Simulation summary

Pd-Cu-Ag compound PdCuAg (C2/m, monoclinic)
functional: r2SCAN
volume: 14.6 Å³ per atom

Ta-W-Ru compound Ta2W2Ru (C2/m, monoclinic)
functional: vdW-DF-C09
volume: 16.0 Å³ per atom